Calculated properties

With r²SCAN, we obtain for LaAuInGe2 (I-4m2) a conventional cell volume of 223.7 Å³, a number of atoms in the cell of 10 and a volume per atom of 22.37 Å³. With GGA-PBEsol, we obtain for β-Ga2O3 a conventional cell volume of 211.6 Å³, a number of formula units Z of 4 and a volume per atom of 10.58 Å³. With GGA-PBEsol, we obtain for Ga5Co2La (Immm) a unit cell volume (16 atoms) of 262.9 Å³. Calculations on B1 CsCl with revPBE yield a cell volume of 354.5 Å³ and a number of atoms in the cell of 8. Calculations on BaAuO2 (C2/m) with r2SCAN+D4 yield a cell volume V of 286.0 Å³, a number of formula units Z of 4 and a volume per atom of 17.87 Å³. Calculations on Th2K2As3 (R-3m) with rev-vdW-DF2 yield a unit cell volume (hexagonal axes) of 739.0 Å³, a number of formula units Z of 3 and a volume per atom of 35.19 Å³. With r2SCAN+D4, we obtain for Ga2SeS (P-6m2) a conventional cell volume (8 atoms) of 185.1 Å³. With EAM (force field), we obtain for AlTaTi (P63/mmc) a unit cell volume of 109.3 Å³ and a number of atoms in the cell of 6. Calculations on ThSbTe (P4/nmm) with r²SCAN yield a conventional cell volume (6 atoms) of 181.6 Å³ and a volume per atom of 30.27 Å³. With HSE, we obtain for Al2GaTi (I4/mmm) a conventional cell volume (8 atoms) of 125.2 Å³. With PET-OMAD-S (machine-learned potential), we obtain for chalcopyrite GaAgS2 a volume of the unit cell (16 atoms) of 335.4 Å³ and a volume per atom of 20.96 Å³. Calculations on NaCaLa4Pt6As6 (C2) with r²SCAN yield a unit cell volume of 801.4 Å³ and a number of formula units Z of 2. Calculations on Fe2BP3O12 (P63/m) with r2SCAN+U yield a unit cell volume (36 atoms) of 416.2 Å³. With GGA-PBE, we obtain for NiCo2Si6 (Cmcm) a volume of the unit cell of 465.3 Å³ and a number of formula units Z of 4. Calculations on Al3Au2IrZrHf2 (Amm2) with r2SCAN+SOC yield a unit cell volume (Z = 2) of 320.4 Å³. With MS-B86bl, we obtain for VYB4 (P6/mmm) a unit cell volume (6 atoms) of 58.29 Å³ and a volume per atom of 9.715 Å³. Calculations on HCN (Imm2) with r2SCAN+D3 yield a volume of the conventional unit cell of 76.56 Å³ and a number of formula units Z of 2. Calculations on CrLa2O6 (C2/c) with HSE yield a unit cell volume of 512.3 Å³ and a number of formula units Z of 4. With r2SCAN+rVV10, we obtain for MgY2Te4 (R-3m) a volume of the conventional unit cell (hexagonal axes, 21 atoms) of 674.1 Å³. Calculations on InGaAl4P6 (C222) with PET-OMAD-S (machine-learned potential) yield a volume of the unit cell of 507.4 Å³, a number of formula units Z of 2 and a volume per atom of 21.14 Å³. Calculations on Al2Ga2BN5 (R3m) with PET-OMAD-S (machine-learned potential) yield a volume of the conventional unit cell (hexagonal axes, 30 atoms) of 298.2 Å³. With GGA-PBEsol, we obtain for MoW (P4/nmm) a cell volume V of 124.1 Å³ and a number of atoms in the cell of 8. With PET-OMAD-S (machine-learned potential), we obtain for CuSbTe (Pnma) a cell volume of 334.3 Å³ and a number of atoms in the cell of 12. With PET-MAD-S 1.6 (machine-learned potential), we obtain for cubic perovskite TaSrO3 a cell volume V of 65.23 Å³ and a number of atoms in the cell of 5.